First-principles data

MnFe3O2(PO4)2 (space group P2_1/c)
functional: r2SCAN+U
maximal altermagnetic spin-splitting energy: 0.06 eV
average altermagnetic spin splitting: 0.012 eV
energy gain of the most stable altermagnetic configuration over the lowest non-altermagnetic one: 10.5 meV per magnetic atom